{"formula": "trigonal YSc2N3", "sg": "P-3m1, trigonal", "xc": "PET-OMAD-S+D3(BJ) (machine-learned potential)", "total energy with respect to the C2/m configuration with 50% unlike-atom pairs [meV atom⁻¹]": -12.92}